Formula & Symmetry & System & Theory & Remark & Defect formation enthalpy ΔH$_{f}$ [eV] \\
\hline
SnBeAg$_{2}$SeS$_{3}$ & #8 & V$_\text{Se}^{×}$ defect, in the selenium-rich limit & r2SCAN+rVV10 & - & 1.14 \\
IrCaO$_{4}$ & #4 & V$_\text{Ir}^{×}$ defect, in the iridium-rich limit & r²SCAN & - & 6.01 \\
V$_{2}$Ti$_{3}$C$_{5}$ & #12 & neutral vanadium antisite on the Ti site (site 2 of 2), vs. pure elements, 30 atoms/cell & rev-vdW-DF2 & doubtful: it includes the strain energy of another functional's geometry & 0.91 \\
Ni$_{5}$Mn$_{2}$Ge & #55 & V$_\text{Ni}^{×}$ defect (site 2 of 3), vs. pure elements, 32 atoms/cell & GGA-PBEsol & - & 1.55 \\
Ca$_{5}$P$_{3}$H & #193 & V$_\text{Ca}^{×}$ defect (5-fold site), vs. pure elements, 36 atoms/cell & PET-OMat-S (machine-learned potential) & - & 3.13 \\
GaGd$_{3}$O$_{6}$ & #36 & V$_\text{Gd}^{×}$ defect, 8b site (0.19, 0.39, 0.05), under Gd-rich conditions & r²SCAN & - & 12.90 \\
tin monosulfide & #62 & V$_\text{S}^{×}$ defect, in the sulfur-rich limit & HSE06+D3 & - & 2.58 \\
GaCr$_{2}$Se$_{4}$ & #227 & Ar$_\text{i}^{×}$ defect, vs. pure elements, 28 atoms/cell & r2SCAN+rVV10 & doubtful: it includes the strain energy of another functional's geometry & 3.05 \\